Calculated properties

According to vdW-DF-C09, VTiHfSe6 [Cm] has a net magnetic moment of 0.13 μB per atom.
At the r2SCAN+rVV10 level, Rh2AgF12 [P-1] shows a net magnetic moment of 0.33 μB per atom.
According to r2SCAN+rVV10, Ti2Ag4Ni2B [I4/mmm] (on the lattice of Ti2Rh4Ni2B) has a net magnetic moment of 0.42 μB per atom.
According to hybrid DFT (HSE06), LaMnAl6 [P4/mmm] has a net magnetic moment of 0.39 μB per atom.
At the DFT (r2SCAN) level, RuFeP2 [P21/m] shows a net magnetic moment of 0.00 μB per atom.
According to r2SCAN+U, Na2Cr(AsO4)(CO3) [P21/m] has a net magnetic moment of 0.00 μB per atom.
At the DFT (r2SCAN) level, CoMnW [Imma] shows a net magnetic moment of 0.00 μB per atom.
At the DFT (r2SCAN) level, Zn3Rh4Fe [Pmmm] shows a net magnetic moment of 0.00 μB per atom.
At the hybrid DFT (HSE06) level, NiCaF5 [Immm] shows a net magnetic moment of 0.00 μB per atom.
At the DFT (r2SCAN) level, Al2CoFe [P4/mmm] (remark: doubtful: it relaxed to a cell whose proportions differ from the given one's by over 8%) shows a net magnetic moment of 0.54 μB per atom.
According to DFT (r2SCAN), Zn2Rh4CoHf [P4/mmm] has a net magnetic moment of 0.00 μB per atom.
At the r2SCAN+U level, VPuNaCl6 [P-31c] shows a net magnetic moment of 0.00 μB per atom.